We ran HSE06 + SOC on Au<sub>2</sub>P<sub>3</sub> (space group No. 12) and found that its undoped Seebeck coefficient (best conducting, 300 K) is -34 μV/K, its undoped Seebeck coefficient (best conducting, 600 K) is -35 μV/K, its undoped Seebeck coefficient (best conducting, 900 K) is -29 μV/K, its undoped Seebeck coefficient (second, 300 K) is 37 μV/K, its undoped Seebeck coefficient (second, 600 K) is 43 μV/K and its undoped Seebeck coefficient (second, 900 K) is 49 μV/K.
When BaYAuTeSe<sub>2</sub> (space group No. 63) is calculated with HSE06 + SOC, the undoped Seebeck coefficient (900 K) is 121 μV/K.
We ran HSE06 + SOC on Si<sub>2</sub>Se (space group No. 63) and found that its undoped Seebeck coefficient (c, 300 K) is -673 μV/K, its undoped Seebeck coefficient (c, 600 K) is -371 μV/K and its undoped Seebeck coefficient (c, 900 K) is -266 μV/K.
When SrGaAs (space group No. 62) is calculated with r²SCAN + SOC (remark: The undoped crystal's own electrons and holes change the coefficient by 10 μV/K or more up to 10²⁰ per cm³ at 300 K, up to 10²⁰ at 600 K and up to 10²⁰ at 900 K, and the second set's often at heavier doping and lower temperature too. Those values hang on the overlap, and on giving electrons and holes the same relaxation time. r2SCAN can close a real gap. HSE06 gives these bands no gap), the undoped Seebeck coefficient (a, 300 K) is -9 μV/K, the undoped Seebeck coefficient (a, 600 K) is -50 μV/K, the undoped Seebeck coefficient (a, 900 K) is -69 μV/K, the undoped Seebeck coefficient (b, 300 K) is 56 μV/K, the undoped Seebeck coefficient (b, 600 K) is 58 μV/K and the undoped Seebeck coefficient (b, 900 K) is 48 μV/K.
When BaAl<sub>2</sub>Ge<sub>2</sub> (space group No. 62) is calculated with r²SCAN + SOC (remark: The undoped crystal's own electrons and holes change the coefficient by 10 μV/K or more up to 10²⁰ per cm³ at 300 K, up to 10²⁰ at 600 K and up to 10²⁰ at 900 K, and the second set's often at heavier doping and lower temperature too. Those values, of which some even have their sign reversed, hang on the overlap, and on giving electrons and holes the same relaxation time. r2SCAN can close a real gap. HSE06 gives these bands no gap), the undoped Seebeck coefficient (a, 300 K) is -2 μV/K, the undoped Seebeck coefficient (a, 600 K) is 23 μV/K, the undoped Seebeck coefficient (a, 900 K) is 52 μV/K, the undoped Seebeck coefficient (b, 300 K) is -18 μV/K, the undoped Seebeck coefficient (b, 600 K) is -64 μV/K and the undoped Seebeck coefficient (b, 900 K) is -83 μV/K.
We ran r²SCAN + SOC on α-ZrI2 (space group P21/m) (remark: The undoped crystal's own electrons and holes change the coefficient by 10 μV/K or more up to 10¹⁸ per cm³ at 300 K, up to 10²⁰ at 600 K and up to 10²⁰ at 900 K, and the second set's often at heavier doping and lower temperature too. Those values, of which some even have their sign reversed, hang on the gap, and on giving electrons and holes the same relaxation time. r2SCAN usually makes a gap too narrow) and found that its undoped Seebeck coefficient (600 K) is -36 μV/K and its undoped Seebeck coefficient (900 K) is -48 μV/K.
We ran r²SCAN + SOC on TlErSe2 (space group R-3m) and found that its undoped Seebeck coefficient (900 K) is 360 μV/K.
When Pt<sub>2</sub>TeSe<sub>3</sub> (space group No. 12) is calculated with HSE06 + SOC, the undoped Seebeck coefficient (300 K) is -154 μV/K, the undoped Seebeck coefficient (600 K) is -115 μV/K and the undoped Seebeck coefficient (900 K) is -111 μV/K.
When MgHgS2 (space group Cm) is calculated with r²SCAN + SOC, the undoped Seebeck coefficient (best conducting, 900 K) is -395 μV/K, the undoped Seebeck coefficient (second, 900 K) is -746 μV/K and the undoped Seebeck coefficient (third, 900 K) is -725 μV/K.
We ran HSE06 + SOC on BiAsS<sub>3</sub> (space group No. 62) and found that its undoped Seebeck coefficient (a, 900 K) is -185 μV/K, its undoped Seebeck coefficient (b, 900 K) is -601 μV/K and its undoped Seebeck coefficient (c, 900 K) is 378 μV/K.
When TiP-type HfP (space group No. 194) is calculated with r²SCAN + SOC (remark: The undoped crystal's own electrons and holes change the coefficient by 10 μV/K or more up to 10²¹ per cm³ at 300 K, up to 10²¹ at 600 K and up to 10²¹ at 900 K, and the second set's often at heavier doping and lower temperature too. Those values, of which some even have their sign reversed, hang on the overlap, and on giving electrons and holes the same relaxation time. r2SCAN can close a real gap), the undoped Seebeck coefficient (a, 300 K) is -13 μV/K, the undoped Seebeck coefficient (a, 600 K) is -20 μV/K, the undoped Seebeck coefficient (a, 900 K) is -20 μV/K, the undoped Seebeck coefficient (c, 300 K) is -32 μV/K, the undoped Seebeck coefficient (c, 600 K) is -52 μV/K and the undoped Seebeck coefficient (c, 900 K) is -59 μV/K.
We ran r²SCAN + SOC on ScAs<sub>3</sub>S<sub>6</sub> (space group No. 11) (remark: The undoped crystal's own electrons and holes change the coefficient by 10 μV/K or more up to 10¹⁸ per cm³ at 600 K and up to 10¹⁹ at 900 K, and the second set's often at heavier doping and lower temperature too. Those values, of which some even have their sign reversed, hang on the gap, and on giving electrons and holes the same relaxation time. r2SCAN usually makes a gap too narrow. HSE06 gives these bands a gap of 1.25 eV) and found that its undoped Seebeck coefficient (600 K) is -348 μV/K and its undoped Seebeck coefficient (900 K) is -252 μV/K.
When Bi<sub>2</sub>OS<sub>2</sub> (space group No. 129) is calculated with r²SCAN + SOC (remark: The undoped crystal's own electrons and holes change the coefficient by 10 μV/K or more up to 10¹⁸ per cm³ at 600 K and up to 10¹⁹ at 900 K, and the second set's often at heavier doping and lower temperature too. Those values, of which some even have their sign reversed, hang on the gap, and on giving electrons and holes the same relaxation time. r2SCAN usually makes a gap too narrow. HSE06 gives these bands a gap of 0.64 eV), the undoped Seebeck coefficient (300 K) is -112 μV/K, the undoped Seebeck coefficient (600 K) is -64 μV/K and the undoped Seebeck coefficient (900 K) is -55 μV/K.
When ZrAl3-type Pd3In (space group I4/mmm) is calculated with r²SCAN + SOC (remark: The undoped crystal's own electrons and holes change the coefficient by 10 μV/K or more up to 10²¹ per cm³ at 300 K, up to 10²¹ at 600 K and up to 10²¹ at 900 K, and the second set's often at heavier doping and lower temperature too. Those values, of which some even have their sign reversed, hang on the overlap, and on giving electrons and holes the same relaxation time), the undoped Seebeck coefficient (300 K) is 5 μV/K, the undoped Seebeck coefficient (600 K) is 0 μV/K and the undoped Seebeck coefficient (900 K) is -12 μV/K.